At the r2SCAN+rVV10 shifted to the HSE06 gap level, lanthanum yttrium sulfide (LaYS3) (P21/m, no. 11) shows a refractive index at long wavelengths of 2.49, an electronic permittivity of 6.18, a refractive index at 589 nm of 2.66, a birefringence at long wavelengths of 0.067, a birefringence at 589 nm of 0.084 and an onset of direct absorption at 1 per μm of 2.63 eV.

According to r2SCAN meta-GGA, a silicon antisite on the hafnium site complexed with lanthanum on the hafnium site in zircon-type hafnium silicate (remark: the host may rearrange around La_Hf–Si_Hf(+1)) has a binding energy (positive if they attract) (La_Hf(0) + Si_Hf(+1) → La_Hf–Si_Hf(+1)) of 0.66 eV.

At the r2SCAN meta-GGA level, VLa2N3 (Immm, no. 71) shows a calculated band gap of 0.00 eV.

According to HSE06 hybrid DFT, SnIrZrLi (F-43m, no. 216) has a calculated band gap of 2.18 eV.

According to r2SCAN+rVV10 shifted to the HSE06 gap, MnSe2O8 (C2/m, no. 12) has a refractive index at long wavelengths of 2.02, an electronic permittivity of 4.08, a refractive index at 589 nm of 2.11, a birefringence at long wavelengths of 0.359, a birefringence at 589 nm of 0.411 and a Abbe number of 14.

According to r2SCAN meta-GGA, Sn6Rh7Sc4 (Im-3m, no. 229) has a wavelength (dip in reflectance) of 440 nm and a reflectance (dip in reflectance) of 44 %.

At the r2SCAN shifted to the HSE06 gap level, celestine (strontium sulfate) (Pnma, no. 62) shows a refractive index at 589 nm (along a) of 1.68, a refractive index at 589 nm (along b) of 1.66 and a refractive index at 589 nm (along c) of 1.66. As measured, it has a refractive index of 1.622 (celestine).

According to r2SCAN+rVV10, PdBiTe (Pmn21, no. 31) has a mean Bader charge (Bi) of 0.51 e, a mean Bader charge (Pd) of -0.35 e and a mean Bader charge (Te) of -0.16 e.

According to SevenNet-0 (machine-learned potential), Mo2PtNi (Pmm2) has a volume of 14.5 Å³ per atom.

According to r2SCAN meta-GGA, A15 Mo3Ge has a rms displacement along one axis at 298 K (Mo) of 0.053 Å and a rms displacement along one axis at 298 K (Ge) of 0.061 Å.

At the r2SCAN meta-GGA level, TiPt2Zn2Ga (Pmc21) shows a calculated band gap with spin-orbit coupling of 0.00 eV.

According to r2SCAN+rVV10 shifted to the HSE06 gap, ordered Hg0.25Cd0.75S (Pmn21, no. 31) has a refractive index at 589 nm (along a) of 2.62, a refractive index at 589 nm (along b) of 2.62 and a refractive index at 589 nm (along c) of 2.66.

According to HSE06 hybrid DFT, an interstitial hydrogen atom in delafossite copper scandium oxide (R-3m, no. 166) has a transition level above valence band (+1/0) of 1.57 eV, a transition level below conduction band (+1/0) of 2.03 eV, a transition level above valence band (0/-1) of 2.03 eV and a transition level below conduction band (0/-1) of 1.57 eV.

At the r2SCAN meta-GGA level, Ga2Ir3Ba (P6/mmm, no. 191) shows a width of hyperbolic range of 0.00 eV and a mean interband ε2 from 800 to 2500 nm of 38.

At the r2SCAN+U level, Mn2As2O7 (C2/m) shows a largest spin moment within a sphere of 4.24 μB.

According to AMSET without the carriers' screening of phonons (r2SCAN's bands fitted to HSE06's, with spin-orbit coupling), SnZrO3 (R3m, no. 160) (temperature: 900, bands: hse06, carriers: holes, doping: 19) has a share of polar phonons in the pure crystal's scattering of holes at 900 K of 79 %, a rate at which polar phonons scatter holes in the pure crystal at 900 K of 681.9 per ps and a Seebeck coefficient with 10¹⁹ holes per cm³ at 900 K by AMSET of 576 μV/K.